Simulation summary

I4/mcm CsN3(100) with a Pnma Ir2Si(001) overlayer | r2SCAN+rVV10 | shortest film–substrate distance: 2.11 angstrom | interface dipole barrier: 2.47 eV
P21/c TaON(11-1) with an Im-3m Ta(100) overlayer | r2SCAN+rVV10 | shortest film–substrate distance: 2.07 angstrom | interface dipole barrier: -0.46 eV
R-3c Al2O3(0001) with a Fm-3m Au(100) overlayer, lattice match 4 | r2SCAN+rVV10 | shortest film–substrate distance: 2.59 angstrom | interface dipole barrier: -0.184 eV
C2/c SrSiO3(10-1) with a P-3m1 Sc2C(01-11) overlayer | r2SCAN+rVV10 | shortest film–substrate distance: 2.06 angstrom | interface dipole barrier: 1.03 eV
P63mc ZnO(10-10) with an I41/amd MoB(001) overlayer | r2SCAN+rVV10 | shortest film–substrate distance: 2.18 angstrom | interface dipole barrier: -0.185 eV
I4/mmm MoSi2(101) on P4mm PbTiO3(100) | r2SCAN+rVV10 | shortest film–substrate distance: 1.71 angstrom | interface dipole barrier: 1.38 eV
F-43m AlAs(110) with a Pm-3n V3Si(110) overlayer | r2SCAN+rVV10 | shortest film–substrate distance: 2.39 angstrom | interface dipole barrier: -0.61 eV
Pn-3m Cu2O(110) with a P4/nmm PbBrF(001) overlayer | r2SCAN+rVV10 | shortest film–substrate distance: 2.33 angstrom
Ccce AuSn4(001) on R-3m Bi2Te3(0001) | r2SCAN+rVV10 | shortest film–substrate distance: 3.11 angstrom
Fm-3m Co2FeAl(100) on Pm-3m CsBr(100) | r2SCAN+rVV10 | shortest film–substrate distance: 2.53 angstrom | interface dipole barrier: 0.17 eV
Fm-3m ErAs(100) on F-43m ZrCoBi(100) | r2SCAN+rVV10 | shortest film–substrate distance: 2.46 angstrom | interface dipole barrier: 0.37 eV
I41md NbAs(001) with a Fm-3m Pd(100) overlayer | r2SCAN+rVV10 | shortest film–substrate distance: 2.42 angstrom
P-3m1 BaMg2As2(10-11) with a P-421c Pd4Se(110) overlayer | r2SCAN+rVV10 | shortest film–substrate distance: 2.43 angstrom | interface dipole barrier: 1.35 eV
I-42m Cu2ZnSiTe4(103) with a P63/mmc Zr2InN(0001) overlayer | r2SCAN+rVV10 | shortest film–substrate distance: 2.65 angstrom | interface dipole barrier: 0.00553 eV
P42/mnm NiF2(100) with a Pmmn Ag3Sn(001) overlayer | r2SCAN+rVV10 | shortest film–substrate distance: 2.48 angstrom | interface dipole barrier: -0.81 eV
Cmc21 Si2N2O(010) with a Pm-3m MgAu(110) overlayer | r2SCAN+rVV10 | shortest film–substrate distance: 1.99 angstrom | interface dipole barrier: -0.51 eV
Pm-3m LaB6(111) with a Fm-3m YB12(111) overlayer | r2SCAN+rVV10 | shortest film–substrate distance: 1.69 angstrom
P3221 SiO2(10-10) with an Ima2 Ca2Ga2O5(010) overlayer | r2SCAN+rVV10 | shortest film–substrate distance: 1.61 angstrom
Fd-3m C(110) with a Pnma SrGd2O4(001) overlayer | r2SCAN+rVV10 | shortest film–substrate distance: 1.41 angstrom
P-6m2 InSe(0001) with a Fm-3m Al(110) overlayer | r2SCAN+rVV10 | shortest film–substrate distance: 2.85 angstrom | interface dipole barrier: -0.0786 eV
Fd-3m MgAl2O4(110) with a P63/mcm Zr5Ge3(10-10) overlayer | r2SCAN+rVV10 | shortest film–substrate distance: 2.17 angstrom | interface dipole barrier: -0.08 eV
P3221 SiO2(10-10) with a Fm-3m K2S(110) overlayer | r2SCAN+rVV10 | shortest film–substrate distance: 2.04 angstrom
P42/mnm Bi2MgO6(100) with an I4/mmm Sr4As2O(001) overlayer | r2SCAN+rVV10 | shortest film–substrate distance: 1.88 angstrom
Pnma BaSi2O5(100) with a P63/mmc Re(10-10) overlayer | r2SCAN+rVV10 | shortest film–substrate distance: 2.19 angstrom | interface dipole barrier: 3.95 eV
P21/c HfO2(111) with a Fm-3m TbAs(100) overlayer | r2SCAN+rVV10 | shortest film–substrate distance: 2.24 angstrom | interface dipole barrier: 0.03 eV
F-43m ZnSe(100) with an I4/mcm CuAl2(110) overlayer | r2SCAN+rVV10 | shortest film–substrate distance: 2.40 angstrom | interface dipole barrier: -0.120 eV
Pm-3m SrHg(100) on R-3m CuCrO2(1-102) | r2SCAN+rVV10 | shortest film–substrate distance: 2.40 angstrom | interface dipole barrier: -1.19 eV
Pnma Ca2Si(001) with a Pm-3m BaMoO3(100) overlayer | r2SCAN+rVV10 | shortest film–substrate distance: 2.28 angstrom | interface dipole barrier: 0.40 eV
Fddd RuGa2(001) with a P-3m1 Ta2C(0001) overlayer | r2SCAN+rVV10 | shortest film–substrate distance: 2.57 angstrom | interface dipole barrier: 0.69 eV
F-43m CdTe(100) on P-4m2 InGaSb2(001) [zincblende (100)], fit 4 | r2SCAN+rVV10 | shortest cross-interface distance d_min: 2.74 angstrom
I-42d CuAlTe2(001) with a F-43m InAs(100) overlayer, lattice match 2 | r2SCAN+rVV10 | shortest cross-interface distance d_min: 2.36 angstrom
I-42m Cu2CdGeTe4(001) with a Fm-3m PtSn2(110) overlayer | r2SCAN+rVV10 | shortest film–substrate distance: 2.53 angstrom | interface dipole barrier: -0.171 eV